Calculated properties

compound	symmetry	functional	remark	result
Cd$_4$HgS$_5$	R3m	r²SCAN+SOC	The undoped crystal's own electrons and holes change the coefficient by 10 μV/K or more up to 10¹⁸ per cm³ at 900 K, and the second set's often at heavier doping and lower temperature too. Those values hang on the gap, and on giving electrons and holes the same relaxation time. r2SCAN usually makes a gap too narrow. HSE06 gives these bands a gap of 1.54 eV	undoped Seebeck coefficient (600 K) -624 μV/K; undoped Seebeck coefficient (900 K) -412 μV/K
Ga$_2$Ir	Cmcm	r²SCAN+SOC	The undoped crystal's own electrons and holes change the coefficient by 10 μV/K or more up to 10²¹ per cm³ at 300 K, up to 10²¹ at 600 K and up to 10²¹ at 900 K, and the second set's often at heavier doping and lower temperature too. Those values hang on the overlap, and on giving electrons and holes the same relaxation time. HSE06 gives these bands no gap	undoped Seebeck coefficient (a, 300 K) 0 μV/K; undoped Seebeck coefficient (a, 600 K) 1 μV/K; undoped Seebeck coefficient (a, 900 K) 3 μV/K; undoped Seebeck coefficient (b, 300 K) 8 μV/K; undoped Seebeck coefficient (b, 600 K) 16 μV/K; undoped Seebeck coefficient (b, 900 K) 20 μV/K
SnMgTm	I4/mmm	HSE06	-	undoped Seebeck coefficient (300 K) 1 μV/K; undoped Seebeck coefficient (600 K) -1 μV/K; undoped Seebeck coefficient (900 K) -1 μV/K
Cu$_2$Bi$_2$O$_2$TeS	P4mm	r²SCAN+SOC	The undoped crystal's own electrons and holes change the coefficient by 10 μV/K or more up to 10²⁰ per cm³ at 300 K, up to 10²⁰ at 600 K and up to 10²¹ at 900 K, and the second set's often at heavier doping and lower temperature too. Those values hang on the gap, and on giving electrons and holes the same relaxation time. r2SCAN usually makes a gap too narrow. HSE06 gives these bands a gap of 0.27 eV	undoped Seebeck coefficient (300 K) 37 μV/K; undoped Seebeck coefficient (600 K) 27 μV/K
TiP$_2$S$_6$	Fdd2	r²SCAN+SOC	-	undoped Seebeck coefficient (a, 900 K) 774 μV/K; undoped Seebeck coefficient (b, 900 K) 623 μV/K; undoped Seebeck coefficient (c, 900 K) 387 μV/K
AlInCu$_2$Se$_4$	I-4	HSE06+SOC	-	undoped Seebeck coefficient (a, 900 K) -575 μV/K; undoped Seebeck coefficient (c, 900 K) -504 μV/K
BaAg2SnSe2S2	C2	HSE06+SOC	-	undoped Seebeck coefficient (600 K) -172 μV/K; undoped Seebeck coefficient (900 K) -89 μV/K
chalcopyrite cadmium tin diarsenide	-	HSE06+SOC	-	undoped Seebeck coefficient (a, 300 K) -364 μV/K; undoped Seebeck coefficient (a, 600 K) -182 μV/K; undoped Seebeck coefficient (a, 900 K) -126 μV/K; undoped Seebeck coefficient (c, 300 K) -330 μV/K; undoped Seebeck coefficient (c, 600 K) -180 μV/K; undoped Seebeck coefficient (c, 900 K) -125 μV/K
In$_2$SeS	P3m1	HSE06+SOC	-	undoped Seebeck coefficient (a, 600 K) -519 μV/K; undoped Seebeck coefficient (a, 900 K) -370 μV/K; undoped Seebeck coefficient (c, 600 K) -298 μV/K; undoped Seebeck coefficient (c, 900 K) -211 μV/K
moly disulfide	P-6m2	HSE06+SOC	-	undoped Seebeck coefficient (900 K) -164 μV/K
PdNi$_3$TiZr$_2$As$_4$	Pm	HSE06+SOC	-	undoped Seebeck coefficient (third, 300 K) 3 μV/K; undoped Seebeck coefficient (third, 600 K) -13 μV/K; undoped Seebeck coefficient (third, 900 K) -35 μV/K
Ni$_2$MgH$_3$	Cmce	r²SCAN+SOC	The undoped crystal's own electrons and holes change the coefficient by 10 μV/K or more up to 10²⁰ per cm³ at 300 K, up to 10²¹ at 600 K and up to 10²¹ at 900 K, and the second set's often at heavier doping and lower temperature too. Those values hang on the overlap, and on giving electrons and holes the same relaxation time. r2SCAN can close a real gap	undoped Seebeck coefficient (300 K) 0 μV/K; undoped Seebeck coefficient (600 K) 2 μV/K; undoped Seebeck coefficient (900 K) 2 μV/K
NiNb$_2$Se$_2$S$_4$	C2/m	HSE06+SOC	-	undoped Seebeck coefficient (900 K) -6 μV/K
copper magnesium tin selenide	I-42m	r²SCAN+SOC	The undoped crystal's own electrons and holes change the coefficient by 10 μV/K or more up to 10¹⁸ per cm³ at 300 K, up to 10¹⁹ at 600 K and up to 10²⁰ at 900 K, and the second set's often at heavier doping and lower temperature too. Those values, of which some even have their sign reversed, hang on the gap, and on giving electrons and holes the same relaxation time. r2SCAN usually makes a gap too narrow. HSE06 gives these bands a gap of 0.91 eV	undoped Seebeck coefficient (300 K) -259 μV/K; undoped Seebeck coefficient (600 K) -122 μV/K; undoped Seebeck coefficient (900 K) -82 μV/K
SnIrS	P21/c	r²SCAN+SOC	The undoped crystal's own electrons and holes change the coefficient by 10 μV/K or more up to 10¹⁹ per cm³ at 600 K and up to 10¹⁹ at 900 K, and the second set's often at heavier doping and lower temperature too. Those values hang on the gap, and on giving electrons and holes the same relaxation time. r2SCAN usually makes a gap too narrow. HSE06 gives these bands a gap of 0.70 eV	undoped Seebeck coefficient (third, 300 K) -202 μV/K; undoped Seebeck coefficient (third, 600 K) -140 μV/K; undoped Seebeck coefficient (third, 900 K) -119 μV/K
CuLa$_2$SbS$_5$	Ima2	r²SCAN+SOC	-	undoped Seebeck coefficient (900 K) -478 μV/K
CuMgAs	P4/nmm	HSE06+SOC	-	undoped Seebeck coefficient (a, 300 K) 236 μV/K; undoped Seebeck coefficient (a, 600 K) 158 μV/K; undoped Seebeck coefficient (a, 900 K) 118 μV/K; undoped Seebeck coefficient (c, 300 K) -112 μV/K; undoped Seebeck coefficient (c, 600 K) -57 μV/K; undoped Seebeck coefficient (c, 900 K) -48 μV/K
TmSb	Fm-3m	HSE06	-	undoped Seebeck coefficient (300 K) -5 μV/K; undoped Seebeck coefficient (600 K) -9 μV/K; undoped Seebeck coefficient (900 K) -13 μV/K
Ir$_4$BaS$_8$	C2/m	HSE06+SOC	-	undoped Seebeck coefficient (best conducting, 900 K) 46 μV/K; undoped Seebeck coefficient (second, 900 K) 155 μV/K; undoped Seebeck coefficient (third, 900 K) -490 μV/K
Bi2MgPtO6	P21/c	r²SCAN+SOC	-	undoped Seebeck coefficient (900 K) -678 μV/K
SnCaSr	Pnma	r²SCAN+SOC	The undoped crystal's own electrons and holes change the coefficient by 10 μV/K or more up to 10¹⁸ per cm³ at 600 K and up to 10¹⁹ at 900 K, and the second set's often at heavier doping and lower temperature too. Those values, of which some even have their sign reversed, hang on the gap, and on giving electrons and holes the same relaxation time. r2SCAN usually makes a gap too narrow. HSE06 gives these bands a gap of 0.64 eV	undoped Seebeck coefficient (c, 300 K) -603 μV/K; undoped Seebeck coefficient (c, 600 K) -468 μV/K; undoped Seebeck coefficient (c, 900 K) -409 μV/K
InLaTe$_2$	Amm2	r²SCAN+SOC	The undoped crystal's own electrons and holes change the coefficient by 10 μV/K or more up to 10¹⁹ per cm³ at 600 K and up to 10²⁰ at 900 K, and the second set's often at heavier doping and lower temperature too. Those values, of which some even have their sign reversed, hang on the gap, and on giving electrons and holes the same relaxation time. r2SCAN usually makes a gap too narrow. HSE06 gives these bands a gap of 0.41 eV	undoped Seebeck coefficient (300 K) -228 μV/K; undoped Seebeck coefficient (600 K) -100 μV/K; undoped Seebeck coefficient (900 K) -48 μV/K
Ca$_4$SbPO	I4mm	r²SCAN+SOC	-	undoped Seebeck coefficient (a, 900 K) -222 μV/K; undoped Seebeck coefficient (c, 900 K) -333 μV/K
HgAg$_4$Ge$_2$S$_7$	Cc	HSE06+SOC	-	undoped Seebeck coefficient (best conducting, 900 K) -851 μV/K; undoped Seebeck coefficient (second, 900 K) -788 μV/K; undoped Seebeck coefficient (third, 900 K) -773 μV/K